Ru on Cd2SeTe(001) by DFT-r2SCAN -> interfacial energy 1.42 J m⁻²
NbGe2/AlAs (001) Schottky junction by DFT-r2SCAN -> interfacial energy 1.25 J m⁻²
Ta2Co on 6H-SiC(0001) by DFT-r2SCAN -> interfacial energy 1.76 J m⁻²
Hf/InGaAs2 (001) Schottky junction by DFT-r2SCAN -> interfacial energy -0.767 J m⁻²